Calculated properties

| Formula | Space group | System | Theory | Remark | Result |
|---|---|---|---|---|---|
| B0.75Al0.25N | P63/mmc, no. 194 | random solid solution | r2SCAN+rVV10 | The cell didn't keep the structure that is given, since its atoms moved up to 1.1 Å from their sites, so its values are those of a distorted form | mean B–N bond distance in the given structure 1.47 Å; mean Al–N bond distance in the given structure 1.80 Å |
| Co0.254Al0.746 | Fm-3m, no. 225 | random solid solution | DFT (r2SCAN) | The cell didn't keep the structure that is given, since its atoms moved up to 2.0 Å from their sites and it was strained by 9%, so its values are those of a distorted form | average Co–Co bond length 3.21 Å; mean Co–Al bond distance in the given structure 2.77 Å; average Al–Al bond length 3.15 Å |